## Ir2CoLaSi2 in Cmmm, No. 65
a learned potential, harmonic, on a structure that the potential relaxed and DFT didn't results
wavenumber of the lowest-lying q = 0 optical phonon computed with an ML potential (negative for an unstable mode): 81 cm^-1
ω_max(Γ) (MLIP, no LO-TO splitting): 419 cm^-1
lowest cell-doubling zone-boundary phonon frequency (MLIP, imaginary modes shown as negative): -80 cm^-1
largest imaginary phonon frequency from a machine-learning potential (given as negative, 0 if none): -80 cm^-1
maximum phonon frequency (machine-learning potential): 451 cm^-1

## TlCu3Se2 in P-3m1, element: Cu
PET-OMAD, harmonic (on a structure that the potential relaxed and DFT didn't) results
wavenumber of the lowest-lying q = 0 optical phonon computed with an ML potential (negative for an unstable mode): 38 cm^-1
ω_max(Γ) (MLIP, no LO-TO splitting): 337 cm^-1
lowest cell-doubling zone-boundary phonon frequency (MLIP, imaginary modes shown as negative): 15 cm^-1
largest imaginary phonon frequency from a machine-learning potential (given as negative, 0 if none): 0 cm^-1
maximum phonon frequency (machine-learning potential): 341 cm^-1
average vibrational frequency calculated with a machine-learned force field: 122 cm^-1

## MgZnNF in Pmc21, element: Zn
PET-OMAD, harmonic (on a structure that the potential relaxed and DFT didn't) results
wavenumber of the lowest-lying q = 0 optical phonon computed with an ML potential (negative for an unstable mode): 85 cm^-1
ω_max(Γ) (MLIP, no LO-TO splitting): 763 cm^-1
lowest cell-doubling zone-boundary phonon frequency (MLIP, imaginary modes shown as negative): 39 cm^-1
largest imaginary phonon frequency from a machine-learning potential (given as negative, 0 if none): 0 cm^-1
maximum phonon frequency (machine-learning potential): 786 cm^-1
average vibrational frequency calculated with a machine-learned force field: 330 cm^-1

## InPd2La in Fm-3m, No. 225
PET-OMat, harmonic, on a structure that the potential relaxed and DFT didn't results
wavenumber of the lowest-lying q = 0 optical phonon computed with an ML potential (negative for an unstable mode): -13 cm^-1
ω_max(Γ) (MLIP, no LO-TO splitting): 130 cm^-1
lowest cell-doubling zone-boundary phonon frequency (MLIP, imaginary modes shown as negative): -33 cm^-1
largest imaginary phonon frequency from a machine-learning potential (given as negative, 0 if none): -37 cm^-1
maximum phonon frequency (machine-learning potential): 142 cm^-1

## Al7ScMg5Si5N18 in P1, No. 1
a learned potential, harmonic, on a structure that the potential relaxed and DFT didn't results
wavenumber of the lowest-lying q = 0 optical phonon computed with an ML potential (negative for an unstable mode): 127 cm^-1
ω_max(Γ) (MLIP, no LO-TO splitting): 1029 cm^-1
lowest cell-doubling zone-boundary phonon frequency (MLIP, imaginary modes shown as negative): 66 cm^-1
largest imaginary phonon frequency from a machine-learning potential (given as negative, 0 if none): 0 cm^-1
maximum phonon frequency (machine-learning potential): 1084 cm^-1
average vibrational frequency calculated with a machine-learned force field: 526 cm^-1

## Ag3La3As4 in R-3m, No. 166
PET-MAD, harmonic, on a structure that the potential relaxed and DFT didn't results
wavenumber of the lowest-lying q = 0 optical phonon computed with an ML potential (negative for an unstable mode): 47 cm^-1
ω_max(Γ) (MLIP, no LO-TO splitting): 171 cm^-1
lowest cell-doubling zone-boundary phonon frequency (MLIP, imaginary modes shown as negative): 16 cm^-1
largest imaginary phonon frequency from a machine-learning potential (given as negative, 0 if none): 0 cm^-1
maximum phonon frequency (machine-learning potential): 188 cm^-1
average vibrational frequency calculated with a machine-learned force field: 109 cm^-1

## Pd2Sr2GeP in P-6m2, No. 187
PET-MAD, harmonic (on a structure that the potential relaxed and DFT didn't) results
wavenumber of the lowest-lying q = 0 optical phonon computed with an ML potential (negative for an unstable mode): 59 cm^-1
ω_max(Γ) (MLIP, no LO-TO splitting): 265 cm^-1
lowest cell-doubling zone-boundary phonon frequency (MLIP, imaginary modes shown as negative): 37 cm^-1
largest imaginary phonon frequency from a machine-learning potential (given as negative, 0 if none): 0 cm^-1
maximum phonon frequency (machine-learning potential): 283 cm^-1
average vibrational frequency calculated with a machine-learned force field: 137 cm^-1

## NaPuF4 in P-6
PET-OMat, harmonic, on a structure that the potential relaxed and DFT didn't results
wavenumber of the lowest-lying q = 0 optical phonon computed with an ML potential (negative for an unstable mode): -32 cm^-1
ω_max(Γ) (MLIP, no LO-TO splitting): 352 cm^-1
lowest cell-doubling zone-boundary phonon frequency (MLIP, imaginary modes shown as negative): -37 cm^-1
largest imaginary phonon frequency from a machine-learning potential (given as negative, 0 if none): -37 cm^-1
maximum phonon frequency (machine-learning potential): 356 cm^-1

## Ba6BiAsN2 in P-6m2, element: Ba
PET-OMAD, harmonic (on a structure that the potential relaxed and DFT didn't) results
wavenumber of the lowest-lying q = 0 optical phonon computed with an ML potential (negative for an unstable mode): -29 cm^-1
ω_max(Γ) (MLIP, no LO-TO splitting): 450 cm^-1
lowest cell-doubling zone-boundary phonon frequency (MLIP, imaginary modes shown as negative): -28 cm^-1
largest imaginary phonon frequency from a machine-learning potential (given as negative, 0 if none): -29 cm^-1
maximum phonon frequency (machine-learning potential): 450 cm^-1

## Pd2BaSb2 in I4/mmm, No. 139, element: Sb
a learned potential, harmonic, on a structure that the potential relaxed and DFT didn't results
wavenumber of the lowest-lying q = 0 optical phonon computed with an ML potential (negative for an unstable mode): -36 cm^-1
ω_max(Γ) (MLIP, no LO-TO splitting): 176 cm^-1
lowest cell-doubling zone-boundary phonon frequency (MLIP, imaginary modes shown as negative): -31 cm^-1
largest imaginary phonon frequency from a machine-learning potential (given as negative, 0 if none): -36 cm^-1
maximum phonon frequency (machine-learning potential): 176 cm^-1

## Hg2CsI5 in R32, No. 155, element: Cs
a learned potential, harmonic, on a structure that the potential relaxed and DFT didn't results
wavenumber of the lowest-lying q = 0 optical phonon computed with an ML potential (negative for an unstable mode): -9 cm^-1
ω_max(Γ) (MLIP, no LO-TO splitting): 164 cm^-1
lowest cell-doubling zone-boundary phonon frequency (MLIP, imaginary modes shown as negative): -7 cm^-1
largest imaginary phonon frequency from a machine-learning potential (given as negative, 0 if none): -9 cm^-1
maximum phonon frequency (machine-learning potential): 169 cm^-1

## FeWP in Pnma, No. 62
PET-OMat, harmonic (on a structure that the potential relaxed and DFT didn't) results
wavenumber of the lowest-lying q = 0 optical phonon computed with an ML potential (negative for an unstable mode): 103 cm^-1
ω_max(Γ) (MLIP, no LO-TO splitting): 425 cm^-1
lowest cell-doubling zone-boundary phonon frequency (MLIP, imaginary modes shown as negative): 75 cm^-1
largest imaginary phonon frequency from a machine-learning potential (given as negative, 0 if none): 0 cm^-1
maximum phonon frequency (machine-learning potential): 426 cm^-1
average vibrational frequency calculated with a machine-learned force field: 246 cm^-1